Simulation summary

r²SCAN+rVV10 predicts that Hg2As3Br (No. 15) has a shear modulus of 20.2 GPa, a Young's modulus of 53.0 GPa, a Poisson ratio of 0.31, a density of 7.68 g/cm³, a hydrostatic bulk modulus of 45.3 GPa and a universal anisotropy index of 1.4.
r2SCAN predicts that BeAl3B6O13(OH)3 (R3m) has a shear modulus of 163 GPa and a Young's modulus of 391 GPa.
r2SCAN predicts that Rb4SnO4 (No. 19) has a shear modulus of 12 GPa and a Young's modulus of 31 GPa.
r2SCAN predicts that LaRh2GeSb (No. 129) has a shear modulus of 45.1 GPa, a Young's modulus of 121 GPa, a Poisson ratio of 0.35, a density of 8.88 g/cm³, a hydrostatic bulk modulus of 132 GPa and a universal anisotropy index of 0.55.
r2SCAN gives Pd9In2Sb (No. 123) a shear modulus of 46.9 GPa, a Young's modulus of 128 GPa, a Poisson ratio of 0.37, a density of 11.3 g/cm³, a hydrostatic bulk modulus of 162 GPa and a universal anisotropy index of 1.3.
r2SCAN gives HfZr2Fe9 (R-3m) a shear modulus of 86.8 GPa, a Young's modulus of 220 GPa, a Poisson ratio of 0.27, a density of 8.44 g/cm³, a hydrostatic bulk modulus of 156 GPa and a universal anisotropy index of 0.10.
r2SCAN predicts that Ti3AuAl2 (No. 65) has a shear modulus of 67.9 GPa, a Young's modulus of 173 GPa, a Poisson ratio of 0.27, a density of 6.68 g/cm³, a hydrostatic bulk modulus of 128 GPa and a universal anisotropy index of 1.4.
r2SCAN predicts that SrPt2S4 (No. 11) has a shear modulus of 20.2 GPa, a Young's modulus of 54.1 GPa, a Poisson ratio of 0.34, a density of 6.67 g/cm³, a hydrostatic bulk modulus of 55.4 GPa and a universal anisotropy index of 1.5.